We ran r²SCAN on Li2TlAsS4 (I-42m, no. 121) and found that its ΔHf is -0.76 eV per atom.
We ran r²SCAN on Cr3Mn (Immm, no. 71) and found that its ΔHf is 0.04 eV per atom.
When MgCrIr4Ga2 (P4/mmm, no. 123) is calculated with r²SCAN, the ΔHf is -0.48 eV per atom.
When BeSeO4·4H2O (Cmce, no. 64) is calculated with r2SCAN+rVV10, the ΔHf is -1.22 eV per atom. In experiments on BeSeO4(H2O)4 (phase not stated), the formation enthalpy is -2107 kJ/mol (single crystal, 298.15 K, reaction calorimetry).